Computed values

compound; space group; case; theory; remark; result
Ba2Ag3SnBi4; P-4m2; -; r²SCAN+rVV10; -; "reflectance at 450 nm 49 %; reflectance at 550 nm 54 %; reflectance at 633 nm 51 %; reflectance at 650 nm 51 %"
rhombohedral Pb3Sc4O9; #148; -; HSE06 hybrid DFT; -; volume 13.8 Å3/atom
cubic TiCoBi; #216; -; r2SCAN meta-GGA; -; "E_hull 1 meV per atom; E_coh 4.17 eV/atom; ρ_calc 9.77 g/cm³; E_form (SOC) -0.224 eV/atom"
tetragonal Ga4SnSb2Te; #121; n-type carriers; HSE06 + spin-orbit coupling; -; "peak thermoelectric power factor per relaxation time at room temperature for a thermopower magnitude of 100 μV/K or more 8.8 ×10¹⁰ W/(m K² s); peak thermoelectric power factor per relaxation time at 600 K for a thermopower magnitude of 100 μV/K or more 36 ×10¹⁰ W/(m K² s); peak thermoelectric power factor per relaxation time at 900 K for a thermopower magnitude of 100 μV/K or more 74 ×10¹⁰ W/(m K² s)"
cubic TaRuAs; #216; -; HSE06 + spin-orbit coupling; -; thermopower S (undoped, T = 900 K) -234 uV/K
orthorhombic LuCoC2; #38; -; RPBE; -; net magnetization 0.00 μ_B/atom
monoclinic ordered Zr0.5Ti0.5PdSi2; #6; +0.75% biaxial strain parallel to (001); r2SCAN meta-GGA; -; "unit-cell edge length a 4.883 Å; cell length b 3.735 Å; unit-cell edge length c 6.885 Å; ρ_calc 6.140 g/cm³; mean nearest-neighbour distance 2.486 Å; d_min(Ti–first shell) 2.505 Å"
orthorhombic Sc8Mg; #69; -; r2SCAN meta-GGA; -; "elastic constant C11 74.9 GPa; elastic constant C12 48.2 GPa; elastic constant C13 37.7 GPa; elastic constant C22 62.7 GPa; elastic constant C23 48.8 GPa; elastic constant C33 75.7 GPa"
monoclinic BiAsO3; #14; 300 K; r²SCAN+rVV10; -; "lattice component of thermal conductivity (κ_l) 2.0 W/(m K); lattice thermal conductivity without isotope scattering 2.0 W/(m K); lattice thermal conductivity at a grain size of 100 nm 1.6 W/(m K); lattice component of thermal diffusivity 0.91 mm²/s; C_V per unit volume 2.22 MJ/(m³ K); anharmonic phonon line width in % of frequency (heat-capacity-weighted average) 3.0"
rhombohedral CeMn4S8; #166; -; r2SCAN meta-GGA; -; "saturation magnetization 0.079 T; spin polarization at the Fermi level -43 %"
Y2MgSe4; Fd-3m; Se vacancy; r²SCAN+rVV10 with HSE06 band edges; further charges may be stable; emission FWHM at room temperature for hole capture in charge state +1 0.49 eV
cubic ZnSe; -; Li_{Zn}–N_{Se} complex; HSE06 hybrid DFT; -; "total magnetisation (charge state -1) 1 μ_B; total magnetisation (charge state -2) 0 μ_B"
monoclinic Sc3RuGe3; #12; -; r2SCAN meta-GGA; -; "reflectance at 450 nm 45 %; reflectance at 550 nm 44 %; reflectance at 633 nm 42 %; reflectance at 650 nm 42 %"
C22H13BrO3; P-1; -; r²SCAN+rVV10; -; volume 10.2 Å3/atom
monoclinic Cd5ZnBr12; #12; -; r²SCAN+rVV10 shifted to the HSE06 gap; -; "index of refraction at 589 nm for light polarized perpendicular to the ab-plane 2.03; refractive index at 589 nm for light polarized along b 2.07; RI at 589 nm (along a) 2.07"
tetragonal CaYPt2; #123; -; PBEsol + spin-orbit coupling; -; "total e–ph coupling constant 0.23; Σλ_ν/λ for the three lowest phonon branches (ν = 1–3) 48 %; SC transition temperature (Tc) 0.00 K; superconducting Tc from anisotropic theory 0.00 K; electronic specific heat coefficient γ including electron-phonon enhancement 5.0 mJ/(K² mol of formula units); electronic density of states N(E_F) for both spin directions 0.43 per eV per atom"